Neodymium replacing zinc (Nd_Zn) in defect chalcopyrite ZnAl2Te4 was studied in r²SCAN+rVV10 with HSE06 band edges, where its unpaired electron count excluding 4f shells at charge +1 equals 0.00, its unpaired electron count excluding 4f shells at charge 0 equals 1 and its unpaired electron count excluding 4f shells at charge -1 equals 0.00.

Erbium replacing strontium (Er_Sr) in SrSeO3 (#11) was studied in r²SCAN with HSE06 band edges, where its unpaired electron count excluding 4f shells at charge +1 equals 0.00, its unpaired electron count excluding 4f shells at charge 0 equals 1 and its unpaired electron count excluding 4f shells at charge -1 equals 0.00.

Within r²SCAN+rVV10 with HSE06 band edges, praseodymium replacing magnesium (Pr_Mg) in Mg(NH3)2Cl2 (#12) (remark: The perfect crystal gains by a distortion that a defect or a carrier set off in another calculation, so it is probably unstable at 0 K, and these numbers are for the undistorted form) is found to have an unpaired electron count excluding 4f shells at charge +1 of 0.00 and an unpaired electron count excluding 4f shells at charge 0 of 1.

Within r²SCAN+rVV10 with HSE06 band edges, praseodymium replacing magnesium (Pr_Mg) in MgBe2Te3 (#9) (remark: further charges may be stable) is found to have an unpaired electron count excluding 4f shells at charge +1 of 0.00 and an unpaired electron count excluding 4f shells at charge 0 of 1.

Within r²SCAN with HSE06 band edges, praseodymium replacing cerium (Pr_Ce) in zircon-type CeSiO4 (remark: further charges may be stable) is found to have an unpaired electron count excluding 4f shells at charge 0 of 1 and an unpaired electron count excluding 4f shells at charge -1 of 0.00.